Compound  Space group  Theory  Electron count per formula unit in the interstitial region
Sn3Sc7  No. 71  r2SCAN meta-GGA  0.10